Calculated properties

PBEsol gives HfZrFe$_4$ in No. 164 (using the HfTiFe$_4$ cell parameters) a near-Fermi-level density of states (DOS, window half-width ≈ 0.4 eV) of 1.128 states/eV per atom, a spin polarization near the Fermi level of -10.94 %, a modulus of rigidity (Hill average) of 80.98 GPa, a Young's modulus (Voigt–Reuss–Hill average) of 195.3 GPa, an elastic stiffness constant C$_{11}$ of 199.0 GPa and an elastic stiffness constant C$_{12}$ of 44.00 GPa.
BLYP predicts that CaPd$_7$ in No. 225 has a near-Fermi-level density of states (DOS, window half-width ≈ 0.4 eV) of 1.164 states/eV per atom.
SG4 predicts that Au$_6$Pt$_5$ in No. 71 has a near-Fermi-level density of states (DOS, window half-width ≈ 0.4 eV) of 0.831 states/eV per atom.
HSE06 predicts that La$_2$Au$_3$ZnGa$_4$ in No. 115 has a near-Fermi-level density of states (DOS, window half-width ≈ 0.4 eV) of 0.379 states/eV per atom.
r²SCAN+SOC predicts that K$_{Cs}$ in Cs$_2$TcF$_6$ in No. 164 (with 25% potassium) has a near-Fermi-level density of states (DOS, window half-width ≈ 0.4 eV) of 0.890 states/eV per atom.
PBEsol predicts that Al6N4PAs in P3m1 (on the lattice of Ga6N4PAs) has a near-Fermi-level density of states (DOS, window half-width ≈ 0.4 eV) of 0.123 states/eV per atom.
r²SCAN predicts that Sr$_3$ZrFe$_2$O$_9$ in No. 164 has a near-Fermi-level density of states (DOS, window half-width ≈ 0.4 eV) of 0.083 states/eV per atom, a spin polarization near the Fermi level of 70.88 % and a largest single-site spin moment (m$_{max}$) of 3.360 μB.
PBEsol gives Li$_2$CuBiS$_4$ in No. 121 a near-Fermi-level density of states (DOS, window half-width ≈ 0.4 eV) of 0.396 states/eV per atom, a modulus of rigidity (Hill average) of 13.19 GPa, a Young's modulus (Voigt–Reuss–Hill average) of 35.86 GPa, an elastic stiffness constant C$_{11}$ of 57.72 GPa, an elastic stiffness constant C$_{12}$ of 47.13 GPa and an elastic stiffness constant C$_{13}$ of 33.12 GPa.
PBEsol gives Y$_4$SnTe$_4$ in No. 12 a near-Fermi-level density of states (DOS, window half-width ≈ 0.4 eV) of 0.187 states/eV per atom, a modulus of rigidity (Hill average) of 25.41 GPa, a Young's modulus (Voigt–Reuss–Hill average) of 62.66 GPa and a ν (Hill average) of 0.233.
r²SCAN+rVV10+SOC predicts that Co$_{Cu}$ in Cu$_2$GaAl$_3$ in No. 115 (1 out of 8) has a near-Fermi-level density of states (DOS, window half-width ≈ 0.4 eV) of 0.327 states/eV per atom.
PBEsol gives LaCuNb$_2$O$_7$Br in No. 123 a near-Fermi-level density of states (DOS, window half-width ≈ 0.4 eV) of 0.189 states/eV per atom.
mBEEF gives ZrNbAlC in No. 187 a near-Fermi-level density of states (DOS, window half-width ≈ 0.4 eV) of 0.353 states/eV per atom.
PBEsol predicts that Zn substituting for Pd in BaPd3Ga2 in P6/mmm (1 in 18) has a near-Fermi-level density of states (DOS, window half-width ≈ 0.4 eV) of 0.384 states/eV per atom.
OFR2 predicts that SrIrRhB$_2$ in No. 13 (2:2 superlattice) has a near-Fermi-level density of states (DOS, window half-width ≈ 0.4 eV) of 0.210 states/eV per atom.
PBEsol gives Ge$_{Si}$ in TiIrCoSi in No. 216 (1 out of 8) (remark: not the ground state; doubtful: the moment doesn't fit the electron count, so bands are partly filled on this k-mesh) a near-Fermi-level density of states (DOS, window half-width ≈ 0.4 eV) of 0.499 states/eV per atom, a spin polarization near the Fermi level of -15.47 %, a total spin moment per cell of 15.89 μB and a largest single-site spin moment (m$_{max}$) of 1.463 μB.
r²SCAN predicts that V$_{Ge}^{0}$ in Mg$_4$Ag$_3$Ge in No. 166 (simulation box of 32 atoms) has a near-Fermi-level density of states (DOS, window half-width ≈ 0.4 eV) of 0.292 states/eV per atom.
r²SCAN+D3(BJ) gives Hf$_3$ZrS$_7$Te in No. 156 (remark: doubtful) a near-Fermi-level density of states (DOS, window half-width ≈ 0.4 eV) of 0.162 states/eV per atom.
PBEsol predicts that Nb$_2$Cu$_3$Al in No. 194 has a near-Fermi-level density of states (DOS, window half-width ≈ 0.4 eV) of 1.119 states/eV per atom, a spin polarization near the Fermi level of -9.67 %, a modulus of rigidity (Hill average) of 66.84 GPa, a Young's modulus (Voigt–Reuss–Hill average) of 178.1 GPa, an elastic stiffness constant C$_{11}$ of 252.9 GPa and an elastic stiffness constant C$_{12}$ of 134.0 GPa.
LDA predicts that Au substituting for Ti in L12 TiPt3 in Pm-3m (11.1% Au) has a near-Fermi-level density of states (DOS, window half-width ≈ 0.4 eV) of 0.474 states/eV per atom.
HSE12s predicts that V$_{As}^{0}$ in BaRu$_2$AsP in No. 107 (simulation box of 25 atoms) has a near-Fermi-level density of states (DOS, window half-width ≈ 0.4 eV) of 0.392 states/eV per atom.
PBEsol gives Hf$_{12}$Ga$_3$SiC$_8$ in No. 189 (far configuration) a near-Fermi-level density of states (DOS, window half-width ≈ 0.4 eV) of 0.240 states/eV per atom and a pair association energy (negative favors association) of -0.296 eV.
HSE06 gives BaMgAg in No. 62 a near-Fermi-level density of states (DOS, window half-width ≈ 0.4 eV) of 0.617 states/eV per atom.
OFR2 gives Hf$_{Nb}$ in anti-NiAs-type NbN (1 out of 18) a near-Fermi-level density of states (DOS, window half-width ≈ 0.4 eV) of 0.243 states/eV per atom.
HSE06 predicts that Sb substituting for Si (site 1 of 2) in Hf5Si4 in P41212 (1 in 16) has a near-Fermi-level density of states (DOS, window half-width ≈ 0.4 eV) of 0.394 states/eV per atom.